First-principles data

Calculations on In2Te [Cmcm] with r2SCAN+rVV10 yield an energy above hull of 41 meV/atom, a cohesive energy of 2.85 eV/atom, a states at Fermi level of 0.29 per eV per atom, an unenhanced Sommerfeld coefficient of 2.07 mJ/(mol K²), a density of 6.62 g/cm³ and a formation energy with spin-orbit coupling of -0.248 eV/atom. In the lab, In2Te (phase not stated) shows a density of 6.47 g/cm³ and a formation enthalpy of -19.1 kcal/mol (298 K).